First-principles data

Crystal  Symmetry  System  Functional  Remark  Result
Hf1 N2 Zr2  P-3m1, no. 164  -  r2SCAN+rVV10  -  magnetic moment 0.00 Bohr magnetons per atom
Ag1 In1 S1 Te1  Cc, no. 9  holes  r2SCAN+SOC  The undoped crystal's own electrons and holes change the coefficient by 10 μV/K or more up to 10¹⁹ per cm³ at 900 K, and the second set's often at heavier doping and lower temperature too. Those values, of which some even have their sign reversed, hang on the gap, and on giving electrons and holes the same relaxation time. r2SCAN usually makes a gap too narrow. HSE06 gives these bands a gap of 1.09 eV  S (300 K, doping 1e+18 cm⁻³) 415 μV/K; S (300 K, doping 1e+19 cm⁻³) 235 μV/K; S (300 K, doping 1e+20 cm⁻³) 122 μV/K; S (300 K, doping 1e+21 cm⁻³) 59 μV/K
Ga4SnO8  C2/m  neutral Ga vacancy, site 4i at 0.46 0 0.29, Ga-rich  r2SCAN  -  formation energy without structural relaxation 10.53 eV; total magnetic moment change ΔM 1 μB
Bi1 Ir1 Mg4  C2/c, no. 15  -  r2SCAN  -  formation energy -0.27 eV atom⁻¹
Pmmn RuB2(110) on I4/mmm K2HgO2(001)  -  -  r2SCAN+rVV10  -  shortest film–substrate distance 3.18 angstrom; interface dipole potential step ΔV 2.22 eV
Ga2 Mn1 S1 Te3  P1, no. 1  -  r2SCAN+rVV10 and PBEsol+U  signs depend on the cell's orientation  piezoelectric stress coefficient e11 0.05 C m⁻²; piezoelectric stress coefficient e12 0.01 C m⁻²; piezoelectric stress coefficient e13 0.03 C m⁻²; piezoelectric stress coefficient e14 0.03 C m⁻²; piezoelectric stress coefficient e15 0.04 C m⁻²; piezoelectric stress coefficient e16 -0.02 C m⁻²
Ba3Lu4O9  R32  La on Ba's site, site 3a at 0 0 0  r2SCAN with HSE06 band edges  The perfect crystal gains by a distortion that a defect or a carrier set off in another calculation, so it is probably unstable at 0 K, and these numbers are for the undistorted form  (+/0) thermodynamic transition level above the valence band edge 4.19 eV; (+/0) thermodynamic transition level below the conduction band edge 0.51 eV
Ca2PdGa7  P-4m2  (110) surface  r2SCAN  -  work function Φ 3.86 eV
Ge2 Nd1 Pd2  I4/mmm, no. 139  -  r2SCAN  -  shear modulus μ 45.2 GPa; elastic modulus (E) 120 GPa; Poisson's ratio ν 0.33; crystal density 8.84 g/cm3; hydrostatic bulk modulus 119 GPa; universal elastic anisotropy (AU) 0.37
S6 Sc3 Y1  P21/m, no. 11  T = 300 K  r2SCAN  -  median vg of heat-carrying phonons along the direction of lowest κ 1.7 km/s; median phonon lifetime (heat-carrying modes, minimum-κ direction) 5.4 ps
La1 Mg2 P2(10-11) surface  P-3m1, no. 164  -  PBEsol  -  γ_surf 0.75 J/m²
HfCl2  P63/mmc  -  HSE06+D3  -  formation energy -1.79 eV atom⁻¹
As2 Ga1 Ni8  C2/m, no. 12  -  r2SCAN  -  avg. Bader vol. (Ni) 10.9 Å3; avg. Bader vol. (Ga) 11.7 Å3; avg. Bader vol. (As) 14.2 Å3
Ag1 F4 Fr3  Immm, no. 71  -  r2SCAN  -  energy above hull (E_hull) 31 meV atom⁻¹; crystal density 6.84 g/cm3; energy of formation including the spin-orbit interaction -2.352 eV atom⁻¹
Al2 Sc2 Zn1(100) surface  P4/mbm, no. 127  film 6.5 angstroms in thickness  PET-OMat-S (machine-learned potential)  -  γ_surf 1.34 J/m²
C8H5N4NaO4  P-1, no. 2  electrons in the conduction band  r2SCAN+SOC  The electrons are so heavy that they may hop rather than move in bands, which the calculation assumes  (S²σ/τ)_max at room temperature 4.3 ×10¹⁰ W/(m K² s); (S²σ/τ)_max at T = 600 K 5.2 ×10¹⁰ W/(m K² s); (S²σ/τ)_max at T = 900 K 4.7 ×10¹⁰ W/(m K² s)